O$_5$TiW (space group Pmn2$_1$) was studied in MACE-MPA-0 (machine-learned potential), where its volume of the conventional unit cell (Z = 2) equals 192.0 Å³ and its volume per atom equals 13.71 Å³.

Hf2Nb3Te4 (space group Cm) was studied in DFT (r2SCAN), where its volume of the conventional unit cell equals 416.0 Å³ and its number of formula units Z equals 2.

Within r2SCAN+U, O$_8$W$_3$ (space group Cmmm) is found to have a volume of the unit cell (Z = 2) of 251.7 Å³.

Within DFT (r2SCAN), CaSc2S4 (space group Pnma) is found to have a cell volume V of 581.6 Å³ and a number of atoms in the cell of 28.

Within DFT (r2SCAN), CaCu2S2 (space group P-3m1) is found to have a cell volume V of 85.45 Å³ and a number of formula units Z of 1.

PtS$_8$W$_3$ (space group P-6m2) was studied in GFN1-xTB (tight binding), where its unit-cell volume equals 202.5 Å³ and its number of atoms in the cell equals 12.

Al$_2$Co$_2$Si (space group C2/m) was studied in hybrid DFT (HSE06), where its unit-cell volume (Z = 2) equals 124.9 Å³ and its volume per atom equals 12.49 Å³.

KSbZn (space group P4/nmm) was studied in r2SCAN+rVV10, where its unit cell volume equals 168.9 Å³, its number of formula units Z equals 2 and its volume per atom equals 28.15 Å³.

Ga$_3$PdSr$_2$ (space group P-6m2) was studied in DFT (PBEsol), where its cell volume V equals 146.1 Å³ and its number of formula units Z equals 1.

Within GFN1-xTB (tight binding), MoSSe (space group P6$_3$mc) (remark: doubtful: it relaxed to a cell whose proportions differ from the given one's by over 8%) is found to have a unit cell volume (Z = 2) of 113.4 Å³.

Within DFT-LDA, Ga2PSb (space group P3m1) is found to have a unit cell volume of 94.44 Å³ and a number of formula units Z of 1.

Within TPSS, MgPtAgGa (space group F-43m) is found to have a volume of the unit cell of 260.0 Å³ and a number of formula units Z of 4.